First-principles data

formula & symmetry & method & result \\
\hline
monoclinic LaBiZnFeO₆ & Pc & r2SCAN+U & unit cell volume (20 atoms) 272.0 Å³ \\
Sr3CaO4 & Pm-3m & r²SCAN & cell volume V 132.0 Å³; number of formula units Z 1; volume per atom 16.50 Å³ \\
rhombohedral Au₂Pb₅ & R3̄m & WC & volume of the unit cell (hexagonal axes) 607.9 Å³; number of atoms in the cell 21 \\
Nd3FeO6 & Cmc21 & r2SCAN+U & cell volume (Z = 4) 600.8 Å³; volume per atom 15.02 Å³ \\
orthorhombic FeCo₂Ge₂ & Pmma & PBEsol & volume of the conventional unit cell (Z = 2) 123.3 Å³ \\
ZrSeS & Pmn21 & r2SCAN+rVV10 & conventional cell volume (12 atoms) 295.9 Å³ \\
CsCl-type RhIn & Pm-3m & LDA & cell volume (Z = 1) 31.69 Å³; volume per atom 15.84 Å³ \\
RhCu3Be4 & Im-3m & r²SCAN & volume of the unit cell 157.9 Å³; number of formula units Z 2 \\
cubic ZrTa₃C₄ & Pm3̄m & PET-OMAD-S (machine-learned potential) & cell volume V 90.33 Å³; number of formula units Z 1 \\
Sc5Ni2Al3 & Cmcm & r²SCAN & unit-cell volume (Z = 4) 764.4 Å³; volume per atom 19.11 Å³ \\
rhombohedral GeAs & R3m & r2SCAN+rVV10 & volume of the conventional unit cell (hexagonal axes) 289.6 Å³; number of atoms in the cell 12 \\
rhombohedral BAlSb₂ & R3m & PBE & unit cell volume (hexagonal axes) 290.7 Å³; number of atoms in the cell 12; volume per atom 24.22 Å³ \\
Tl2PbCu(NO2)6 & Fmmm & r²SCAN & unit cell volume 1225 Å³; number of formula units Z 4; volume per atom 13.92 Å³ \\
monoclinic YAlO₃ & P2₁/m & optB88-vdW & unit cell volume (Z = 2) 137.5 Å³; volume per atom 13.75 Å³ \\
hexagonal ZrN & P6̄m2 & PET-OMat-S (machine-learned potential) & unit cell volume 24.89 Å³; number of formula units Z 1; volume per atom 12.44 Å³ \\
monoclinic YInHfTe₅ & Pm & r2SCAN+rVV10 & volume of the conventional unit cell 1657 Å³; number of atoms in the cell 48; volume per atom 34.52 Å³ \\